LaAu2GaAl [I-4m2] was studied in DFT-r2SCAN, where its Fermi-level density of states g(EF) in the presence of SOC equals 0.43 per eV per atom.